Computed values

r2SCAN+rVV10 predicts that sodium manganese hafnium telluride (Na2MnHf2Te6) (#12) has a normalized first moment of the occupied Te 5p projected density of states about the VBM of -2.53 eV.

r2SCAN+U gives PdCr2O6 (P42/mnm) a heat of formation of -1.55 eV per atom.

r2SCAN+U+rVV10 gives sodium indium titanium bromide (NaIn2TiBr6) (#2) an E above hull of 23 meV per atom and a density ρ of 4.29 g/cm3.

DFT-r2SCAN gives La2Ru intermetallic (#62) a second-order elastic constant C44 of 22.5 GPa, a second-order elastic constant C55 of 15.7 GPa and a second-order elastic constant C66 of 24.4 GPa.

DFT-r2SCAN predicts that La3ON2 (#164) has a heat of formation of -2.11 eV per atom.

DFT-PBEsol gives HfZn4GeO8 (#12) a mean atomic volume of 11.1 Å^3/atom.

r2SCAN+rVV10 gives Ba6PS2At3 (#12) a barium 5p occupation number per atom of 5.9, a centre of gravity of the occupied Ba 5p states with respect to the Fermi energy of -14.77 eV, a phosphorus 3p occupation number per atom of 5.0, a centre of gravity of the occupied P 3p states with respect to the Fermi energy of -2.32 eV, a sulfur 3p occupation number per atom of 5.4 and a centre of gravity of the occupied S 3p states with respect to the Fermi energy of -4.01 eV.

DFT-PBEsol gives ZrTa2PdZn2 intermetallic (#107) a density of states within about 0.4 eV of the Fermi energy of 0.825 states/eV per atom and a maximum zone-centre phonon frequency ω_max of the modelled cell of 226.0 cm^-1.

DFT-PBEsol predicts that AuSnBi intermetallic (#215) has a K_0 of 75 GPa.

DFT-r2SCAN gives NbPtGa (F-43m) (at 300 K) a size of cubic forces relative to harmonic forces in per cent for classical thermal motion of 13, a percentage contribution of four-phonon processes to the scattering of heat-carrying phonons of 5 and a coherences' conductivity κ_C as a percentage of total lattice thermal conductivity of 1.

DFT-r2SCAN gives Sc5Ni2Pt (I4/mcm) an absorption cross section per particle volume (C_abs/V) for a small sphere immersed in water, 400 to 700 nm of 17 μm²/μm³ and an absorption cross section per particle volume (C_abs/V) for a small sphere immersed in water, 700 to 1350 nm of 6.1 μm²/μm³.

r2SCAN+DMFT at 600 K predicts that rutile RuO2 (double counting: following, bands: r2scan, kelvin: 600) has a magnetic-ion contribution to the states at the poorer edge of the DMFT gap (0 if there is no gap or a wide band sets it) of 0.00 %.